First-principles data

| Formula | Space group | Theory | abs. cross section per particle volume (small sphere in water, 400–700 nm) [μm²/μm³] | abs. cross section per particle volume (small sphere in water, 700–1350 nm) [μm²/μm³] |
|---|---|---|---|---|
| La4Zn3Sn | R-3m | DFT-r2SCAN | 18 | 4.8 |